DFT results

DFT (PBE) run on AlNiCoSi (P2_1) finished: total magnetic moment per formula unit = 0.00 μB
HSE06+D3 run on Os2RbO6 (Fd-3m) finished: total magnetic moment per formula unit = 1.00 μB